First-principles data

We ran r2SCAN+rVV10 on UBr2Cl (space group Cmcm) and found that its net magnetisation M of the isolated layer is 3 μB per formula unit, its layer thickness between outermost atomic planes is 3.95 angstrom, its interlayer distance in the bulk crystal is 6.22 angstrom and its minimum interatomic separation between neighbouring layers is 3.67 angstrom.